{"formula": "rhombohedral LiAg2LaCl6", "sg": "R3, no. 146", "xc": "r2SCAN+rVV10", "effective mass of holes in the a–b plane [m0]": 3.0, "m_h* (∥ c) [m0]": 1.8}
{"formula": "trigonal Ga2Al4N3As3", "sg": "P3m1, no. 156", "xc": "optB88-vdW", "volume [Å³/atom]": 17.0}